When Nb2Pd9Pt (P4/mmm) is calculated with r2SCAN, the ε1 at 633 nm is -3.7 and the imaginary part of the dielectric constant at a wavelength of 633 nm is 37. When La2RhIr3Si4 (P-4m2) is calculated with r2SCAN, the ε1 at 633 nm is 5.5 and the imaginary part of the dielectric constant at a wavelength of 633 nm is 15. When La2Zn3Ge6 (Cmcm) is calculated with r2SCAN, the ε1 at 633 nm is 14 and the imaginary part of the dielectric constant at a wavelength of 633 nm is 30. We ran r2SCAN on YbFe4Ge2 (P42/mnm) and found that its ε1 at 633 nm is -3.0 and its imaginary part of the dielectric constant at a wavelength of 633 nm is 15. We ran r2SCAN on Ca2Pd3Ga4Ge (P-4m2) and found that its ε1 at 633 nm is -9.3 and its imaginary part of the dielectric constant at a wavelength of 633 nm is 14. When Sr8In2Al (Immm) is calculated with r2SCAN, the ε1 at 633 nm is -3.2 and the imaginary part of the dielectric constant at a wavelength of 633 nm is 12. When BaCu4SnP2 (P4/mmm) is calculated with r2SCAN, the ε1 at 633 nm is -1.5 and the imaginary part of the dielectric constant at a wavelength of 633 nm is 12. When Ag2Au8Si (Imm2) is calculated with r2SCAN, the ε1 at 633 nm is -16 and the imaginary part of the dielectric constant at a wavelength of 633 nm is 11. When Ti10CuSb5 (I422) is calculated with r2SCAN, the ε1 at 633 nm is -0.12 and the imaginary part of the dielectric constant at a wavelength of 633 nm is 14. When WRh5Pt2 (I4/mmm) is calculated with r2SCAN, the ε1 at 633 nm is -20 and the imaginary part of the dielectric constant at a wavelength of 633 nm is 40. When Ag4Ga3Al (C2/m) is calculated with r2SCAN, the ε1 at 633 nm is -24 and the imaginary part of the dielectric constant at a wavelength of 633 nm is 22. We ran r2SCAN on La2Ni4InSn3 (P-4m2) and found that its ε1 at 633 nm is -1.6 and its imaginary part of the dielectric constant at a wavelength of 633 nm is 13. When Au3Si (Pmmn) is calculated with r2SCAN, the ε1 at 633 nm is -17 and the imaginary part of the dielectric constant at a wavelength of 633 nm is 21. When Y2Au2Zn (P4/mbm) is calculated with r2SCAN, the ε1 at 633 nm is -7.7 and the imaginary part of the dielectric constant at a wavelength of 633 nm is 10. When Ce2Ni7P4 (Pmn21) is calculated with r2SCAN, the ε1 at 633 nm is 0.08 and the imaginary part of the dielectric constant at a wavelength of 633 nm is 18. We ran r2SCAN on Mg2Rh2P (P4/mbm) and found that its ε1 at 633 nm is 8.9 and its imaginary part of the dielectric constant at a wavelength of 633 nm is 15. When SrIrGa3 (I4mm) is calculated with r2SCAN, the ε1 at 633 nm is -14 and the imaginary part of the dielectric constant at a wavelength of 633 nm is 15. We ran r2SCAN on Hf4NiGa (I422) and found that its ε1 at 633 nm is -7.2 and its imaginary part of the dielectric constant at a wavelength of 633 nm is 14. When Mn2VGa (P4/mmm) is calculated with r2SCAN, the ε1 at 633 nm is 6.5 and the imaginary part of the dielectric constant at a wavelength of 633 nm is 21. We ran r2SCAN on Sc5Ir6Zn (Immm) and found that its ε1 at 633 nm is -7.3 and its imaginary part of the dielectric constant at a wavelength of 633 nm is 15. When Mg5Ni6Si (Immm) is calculated with r2SCAN, the ε1 at 633 nm is -4.7 and the imaginary part of the dielectric constant at a wavelength of 633 nm is 12. When Fe6CoRh (P4/mmm) is calculated with r2SCAN, the ε1 at 633 nm is -3.3 and the imaginary part of the dielectric constant at a wavelength of 633 nm is 24. When CaMg5Sn2 (Immm) is calculated with r2SCAN, the ε1 at 633 nm is 4.9 and the imaginary part of the dielectric constant at a wavelength of 633 nm is 30. We ran r2SCAN on CaGaAl (P4/nmm) and found that its ε1 at 633 nm is 10 and its imaginary part of the dielectric constant at a wavelength of 633 nm is 32. We ran r2SCAN on Rh6Zn5Al (Cmmm) and found that its ε1 at 633 nm is -0.44 and its imaginary part of the dielectric constant at a wavelength of 633 nm is 12. When La4CO3 (Cmmm) is calculated with r2SCAN, the ε1 at 633 nm is 0.06 and the imaginary part of the dielectric constant at a wavelength of 633 nm is 4.2. We ran r2SCAN on ScIrZn (P-62m) and found that its ε1 at 633 nm is -3.5 and its imaginary part of the dielectric constant at a wavelength of 633 nm is 12. We ran r2SCAN on Sr2Pd5Cu5 (Pmmm) and found that its ε1 at 633 nm is -2.9 and its imaginary part of the dielectric constant at a wavelength of 633 nm is 24. We ran r2SCAN on Ba2Rh2Ge (C2/c) and found that its ε1 at 633 nm is 2.4 and its imaginary part of the dielectric constant at a wavelength of 633 nm is 18. When Zr6In2N (Fm-3m) is calculated with r2SCAN, the ε1 at 633 nm is 7.9 and the imaginary part of the dielectric constant at a wavelength of 633 nm is 15. When AcRuIrGe2 (I-4m2) is calculated with r2SCAN, the ε1 at 633 nm is 6.7 and the imaginary part of the dielectric constant at a wavelength of 633 nm is 15. We ran r2SCAN on Ti4Ge2CO (P-3m1) and found that its ε1 at 633 nm is -1.4 and its imaginary part of the dielectric constant at a wavelength of 633 nm is 19.